Calculated properties

As measured, AgF (Fm-3m) has a zone-centre LO phonon of 320 cm⁻¹ (NaCl structure). B1 AgF was studied in revTPSS (remark: the same as without the splitting, since it is a metal in revTPSS), where its highest phonon at Γ with LO-TO splitting equals 195 cm⁻¹.